Computed values

At the r2SCAN with spin–orbit coupling level, holes in NiPdSi (space group No. 189) (remark: The undoped crystal's own electrons and holes change the coefficient by 10 μV/K or more up to 10²¹ per cm³ at 300 K, up to 10²¹ at 600 K and up to 10²¹ at 900 K, and the second set's often at heavier doping and lower temperature too. Those values hang on the overlap, and on giving electrons and holes the same relaxation time) shows a Seebeck coefficient at 900 K (doping 1e+18 per cm³) of 23 μV/K, a Seebeck coefficient at 900 K (doping 1e+19 per cm³) of 23 μV/K, a Seebeck coefficient at 900 K (doping 1e+20 per cm³) of 23 μV/K and a Seebeck coefficient at 900 K (doping 1e+21 per cm³) of 23 μV/K.